Calculated properties

orthorhombic RuAsP in Pmn21, orthorhombic; DFT (PBEsol); volume of the conventional unit cell (6 atoms) 92.48 Å³; volume per atom 15.41 Å³
orthorhombic AuAg in Pmma, orthorhombic; CHGNet 0.3.0 (machine-learned potential); volume of the conventional unit cell 72.06 Å³; number of formula units Z 2
orthorhombic TiGeSi in Fdd2, orthorhombic; PET-OMAD-S (machine-learned potential); volume of the conventional unit cell (24 atoms) 350.9 Å³
rhombohedral NbZrCN in R3m, rhombohedral; PET-OMat-S (machine-learned potential); volume of the conventional unit cell (hexagonal axes, 12 atoms) 142.5 Å³; volume per atom 11.87 Å³
rhombohedral CoPt2Cu in R3m, rhombohedral; EAM (force field); volume of the conventional unit cell (hexagonal axes, Z = 3) 158.8 Å³; volume per atom 13.23 Å³
monoclinic MoTiTe4 in P2/m, monoclinic; rev-vdW-DF2; volume of the conventional unit cell 153.1 Å³; number of atoms in the cell 6; volume per atom 25.51 Å³
orthorhombic Pt2Pd2Mg in Immm, orthorhombic; HSE06 hybrid DFT; volume of the conventional unit cell 151.8 Å³; number of atoms in the cell 10
tetragonal antimony in I41/amd, tetragonal; r2SCAN meta-GGA; volume of the conventional unit cell 116.4 Å³; number of atoms in the cell 4
HgTh(AsO4)2 in I-4m2; r2SCAN+rVV10; volume of the conventional unit cell 334.8 Å³; number of formula units Z 2
MgAlIrS4 in Imma; r2SCAN meta-GGA; volume of the conventional unit cell (Z = 4) 521.9 Å³
MgZn3S4 in P-43m; PET-MAD-S 1.6 (machine-learned potential); volume of the conventional unit cell 162.5 Å³; number of atoms in the cell 8
Ba2Pd in R-3m; r2SCAN meta-GGA; volume of the conventional unit cell (hexagonal axes, 9 atoms) 417.2 Å³
La3Pb in Pm-3m; r2SCAN meta-GGA; volume of the conventional unit cell (4 atoms) 131.0 Å³
hexagonal tungsten disilicide in P63/mmc, hexagonal; r2SCAN+D4; volume of the conventional unit cell 92.64 Å³; number of formula units Z 2
Ag7In2 in P-3m1; PET-OMat-S (machine-learned potential); volume of the conventional unit cell (9 atoms) 170.1 Å³; volume per atom 18.90 Å³
rhombohedral Cs8Pb7ZnO12 in R3, rhombohedral; r2SCAN+rVV10; volume of the conventional unit cell (hexagonal axes) 2176 Å³; number of atoms in the cell 84; volume per atom 25.90 Å³